Simulation summary

Compound; Space group; Case; Theory; Remark; Result
Ag2Cu2TiTe4; I-42m; +1.5% biaxial strain in the (001) plane; DFT (r2SCAN); -; lowest optical phonon at the zone centre (negative if imaginary) 45.84 cm⁻¹
DyIrSi3; I4mm; holes; r2SCAN + SOC; The undoped crystal's own electrons and holes change the coefficient by 10 μV/K or more up to 10²¹ per cm³ at 300 K, up to 10²¹ at 600 K and up to 10²¹ at 900 K, and the second set's often at heavier doping and lower temperature too. Those values hang on the overlap, and on giving electrons and holes the same relaxation time. In the DFT code and without spin-orbit coupling, HSE06 gives these bands no gap; "highest power factor over relaxation time (300 K) 0.26 ×10¹⁰ W/(m K² s); highest power factor over relaxation time (600 K) 0.69 ×10¹⁰ W/(m K² s); highest power factor over relaxation time (900 K) 1.1 ×10¹⁰ W/(m K² s)"
β-trisilicon tetranitride; -; oxygen-silicon pair (O_N–Si_N); hybrid DFT (HSE06); "some electrons of O_N–Si_N(-4) may be the host's own; O_N–Si_N(-4) may not be converged; shallow levels aren't counted"; lowest stable charge -4 e
Y4NS3; Cmmm; -; MACE-MPA-0 (machine-learned potential); -; formation energy -1.9 eV per atom
Au5Ag6Pt; C2/m; -; DFT (r2SCAN); -; "absorption of a small sphere in water (400 to 700 nm) 33 μm²/μm³; absorption of a small sphere in water (700 to 1350 nm) 2.4 μm²/μm³"
CdAgSb; F-43m; -; r2SCAN+rVV10; -; states at the Fermi level 0.28 per eV per atom
WMnBaO6; P312; -; r2SCAN+U; -; magnetisation 0.27 T
Li16Ta2ON8; R-3; -; DFT (r2SCAN); -; "highest phonon frequency 848 cm-1; mean phonon frequency 423 cm-1; Debye temperature of the mean phonon frequency 812 K; widest phonon gap 38 cm-1; zero point energy 78.7 meV/atom; isochoric specific heat at 298 K 0.791 J/(g K)"